Calculated properties

Crystal, Space group, System, Theory, Result
BaPd2GaSb, P4/nmm, -, r2SCAN, mean atomic volume 22.9 Å³/atom
ThCr2Si2-type BaRh2As2, -, "(101) facet, top layer As, then Rh", r2SCAN, outward relaxation of surface As atoms relative to the slab center 0.04 Å